Simulation summary

## ZnZr7 in Cmm2
GGA-PBEsol results
conventional cell volume (Z = 2): 340.6 Å³

## Cd2SrN2 in P-3m1
HSEsol results
volume of the conventional unit cell (Z = 1): 79.52 Å³
volume per atom: 15.90 Å³

## Cu8Ni3Co in Pm-3m
EAM (force field) results
unit cell volume: 169.2 Å³
number of atoms in the cell: 12

## In6P5As in P3m1
vdW-DF-C09 results
unit cell volume: 317.9 Å³
number of formula units Z: 1

## barium manganese tetrafluoride (BaMnF4) in Cmc2_1
AM05 results
unit cell volume (24 atoms): 383.5 Å³

## FeZr3Hf3Se2 in P31m
PET-OMat-S (machine-learned potential) results
cell volume V (Z = 2): 345.1 Å³
volume per atom: 19.17 Å³

## MnFePt2Ni4 in C222
r²SCAN results
unit cell volume: 199.1 Å³
number of formula units Z: 2

## ordered Sn0.5Ge0.5Se in P4/mmm
rev-vdW-DF2 results
volume of the conventional unit cell: 99.55 Å³
number of atoms in the cell: 4

## BiCsH in C2/m
GGA-PBEsol results
cell volume (Z = 4): 413.6 Å³

## alpha-YSF in P4/nmm
HSE results
volume of the unit cell: 96.85 Å³
number of formula units Z: 2
volume per atom: 16.14 Å³

## W3Ta in Pm-3m
r²SCAN results
conventional cell volume (Z = 1): 67.32 Å³
volume per atom: 16.83 Å³

## wolframite-type scandium orthotantalate
PET-MAD-S 1.6 (machine-learned potential) results
unit cell volume: 139.6 Å³
number of atoms in the cell: 12
volume per atom: 11.63 Å³

## niobium tin carbide MAX phase
optB86b-vdW results
volume of the conventional unit cell (Z = 2): 126.5 Å³

## HgAl2Te4 in I-4
r²SCAN results
volume of the unit cell: 461.5 Å³
number of atoms in the cell: 14

## CuCeSeTe in R-3m
GGA-PBEsol results
unit-cell volume (hexagonal axes): 595.2 Å³
number of formula units Z: 6

## Cu15O20As2 in C2/m
r²SCAN results
volume of the conventional unit cell (74 atoms): 795.5 Å³

## GeMoSe4 in P-3m1
vdW-DF-cx results
cell volume: 254.2 Å³
number of atoms in the cell: 12

## RhLa2 in R-3m
HSE results
unit cell volume (hexagonal axes, 9 atoms): 296.3 Å³

## Nb4Mg5O15 in P-3
r²SCAN results
unit cell volume (Z = 2): 518.9 Å³
volume per atom: 10.81 Å³

## AgLiO in P63/mmc
LDA results
unit cell volume: 62.95 Å³
number of formula units Z: 2
volume per atom: 10.49 Å³

## Cu3Ni2Ca in P6/mmm
r²SCAN results
volume of the conventional unit cell (6 atoms): 84.18 Å³
volume per atom: 14.03 Å³

## ordered Ta0.5Nb0.5C in P-6m2
MACE-MPA-0 (machine-learned potential) results
unit-cell volume (4 atoms): 52.24 Å³

## Hf5ScN3 in C2/m
r²SCAN results
unit cell volume: 553.3 Å³
number of formula units Z: 4

## RuSnSr2O6 in I4/m
GGA-PBEsol results
cell volume V: 252.7 Å³
number of formula units Z: 2